With r2SCAN+U, we obtain for Mn3Cr2O8 (C2/m, monoclinic) a mean Mn Bader volume of 7.6 Å^3, a mean Cr Bader volume of 7.9 Å^3 and a mean O Bader volume of 12.2 Å^3.
Calculations on the neutral Va_Hf defect (next to 2 B and 3 N) in Hf4BN2 (Cmcm, orthorhombic) (42-atom cell, from the pure elements) with HSE06 (remark: doubtful: it includes the strain energy of another functional's geometry) yield a ΔEf of 3.83 eV.
With r²SCAN, we obtain for Ba2EuRuO6 (C2/m, monoclinic) an electron effective mass along the b axis of 3.9 m₀, an effective mass mn* for electrons 7° away from the c axis of 4.3 m₀ and an effective electron mass at 7° to the a* axis of 7.5 m₀.
With HSE06 + SOC, we obtain for holes in HgGeS (P3m1) a Seebeck coefficient (1e+18 cm⁻³ doping, 900 K) of 377 μV K⁻¹, a Seebeck coefficient (1e+19 cm⁻³ doping, 900 K) of 540 μV K⁻¹, a Seebeck coefficient (1e+20 cm⁻³ doping, 900 K) of 349 μV K⁻¹ and a Seebeck coefficient (1e+21 cm⁻³ doping, 900 K) of 161 μV K⁻¹.
Calculations on cubic TiC (-1.5% uniaxial strain along [001]) with MEAM (force field) yield an elastic strain energy of 3.858 meV atom⁻¹ and a σ (uniaxial, tension positive) of -7.769 GPa.
With HSE06 + SOC, we obtain for holes in La3MoN5 (I4/mcm) a maximum PF/τ at 300 K of 29 ×10¹⁰ W/(m K² s), a maximum PF/τ at 600 K of 67 ×10¹⁰ W/(m K² s) and a maximum PF/τ at 900 K of 93 ×10¹⁰ W/(m K² s).
Calculations on Y2Fe2Al (Immm) with r²SCAN yield a largest local spin moment inside an integration sphere of 2.46 μB.
With r²SCAN, we obtain for YbPdAs (P-62m) (remark: doubtful: the pseudopotential, basis or grid may have caused an error) a theoretical density of 10.41 g/cc, a mean NN distance of 2.731 Å and a distance from Pd to its farthest first-shell neighbor of 3.266 Å.